First-principles data

Crystal, Symmetry, Functional, Remark, Result
Sb₂Se₂Te, R3̄m, HSE06 + spin-orbit coupling, -, undoped conductivity over relaxation time (300 K) 5.7e-05 ×10¹⁸ per Ω m s; undoped conductivity over relaxation time (900 K) 0.40 ×10¹⁸ per Ω m s
ordered Mg₀.₅Zn₀.₅SnAs₂, I4̄, HSE06 + spin-orbit coupling, -, "undoped conductivity over relaxation time (a, 600 K) 0.00039 ×10¹⁸ per Ω m s; undoped conductivity over relaxation time (a, 900 K) 0.015 ×10¹⁸ per Ω m s; undoped conductivity over relaxation time (c, 600 K) 0.00038 ×10¹⁸ per Ω m s; undoped conductivity over relaxation time (c, 900 K) 0.014 ×10¹⁸ per Ω m s"
CuLaMgP₂, P3m1, HSE06 + spin-orbit coupling, -, "undoped conductivity over relaxation time (a, 600 K) 0.00046 ×10¹⁸ per Ω m s; undoped conductivity over relaxation time (a, 900 K) 0.026 ×10¹⁸ per Ω m s; undoped conductivity over relaxation time (c, 600 K) 0.00027 ×10¹⁸ per Ω m s; undoped conductivity over relaxation time (c, 900 K) 0.014 ×10¹⁸ per Ω m s"
AgAs₃Ge₂, Cc, HSE06 + spin-orbit coupling, -, undoped conductivity over relaxation time (300 K) 5.3 ×10¹⁸ per Ω m s; undoped conductivity over relaxation time (600 K) 8.3 ×10¹⁸ per Ω m s; undoped conductivity over relaxation time (900 K) 12 ×10¹⁸ per Ω m s
IrSi₃Sm, I4mm, r2SCAN + spin-orbit coupling, "The undoped crystal's own electrons and holes change the coefficient by 10 μV/K or more up to 10²¹ per cm³ at 300 K, up to 10²¹ at 600 K and up to 10²¹ at 900 K, and the second set's often at heavier doping and lower temperature too. Those values hang on the overlap, and on giving electrons and holes the same relaxation time. In the DFT code and without spin-orbit coupling, HSE06 gives these bands no gap", "undoped conductivity over relaxation time (a, 300 K) 330 ×10¹⁸ per Ω m s; undoped conductivity over relaxation time (a, 600 K) 340 ×10¹⁸ per Ω m s; undoped conductivity over relaxation time (a, 900 K) 340 ×10¹⁸ per Ω m s; undoped conductivity over relaxation time (c, 300 K) 310 ×10¹⁸ per Ω m s; undoped conductivity over relaxation time (c, 600 K) 310 ×10¹⁸ per Ω m s; undoped conductivity over relaxation time (c, 900 K) 320 ×10¹⁸ per Ω m s"
BaSrMgBi2, Cmc21, r2SCAN + spin-orbit coupling, "The undoped crystal's own electrons and holes change the coefficient by 10 μV/K or more up to 10¹⁹ per cm³ at 600 K and up to 10¹⁹ at 900 K, and the second set's often at heavier doping and lower temperature too. Those values, of which some even have their sign reversed, hang on the gap, and on giving electrons and holes the same relaxation time. r2SCAN usually makes a gap too narrow. HSE06 gives these bands a gap of 0.32 eV", undoped conductivity over relaxation time (300 K) 0.0051 ×10¹⁸ per Ω m s; undoped conductivity over relaxation time (600 K) 0.19 ×10¹⁸ per Ω m s; undoped conductivity over relaxation time (900 K) 0.83 ×10¹⁸ per Ω m s
Na₂Se₃Zr, C2/m, r2SCAN + spin-orbit coupling, -, undoped conductivity over relaxation time (900 K) 0.00043 ×10¹⁸ per Ω m s
YSc2N3, P-3m1, r2SCAN + spin-orbit coupling, "The undoped crystal's own electrons and holes change the coefficient by 10 μV/K or more up to 10¹⁹ per cm³ at 600 K and up to 10²⁰ at 900 K, and the second set's often at heavier doping and lower temperature too. Those values, of which some even have their sign reversed, hang on the gap, and on giving electrons and holes the same relaxation time. r2SCAN usually makes a gap too narrow. HSE06 gives these bands a gap of 0.90 eV", "undoped conductivity over relaxation time (a, 300 K) 0.0025 ×10¹⁸ per Ω m s; undoped conductivity over relaxation time (a, 600 K) 0.25 ×10¹⁸ per Ω m s; undoped conductivity over relaxation time (a, 900 K) 1.5 ×10¹⁸ per Ω m s; undoped conductivity over relaxation time (c, 300 K) 0.0027 ×10¹⁸ per Ω m s; undoped conductivity over relaxation time (c, 600 K) 0.25 ×10¹⁸ per Ω m s; undoped conductivity over relaxation time (c, 900 K) 1.5 ×10¹⁸ per Ω m s"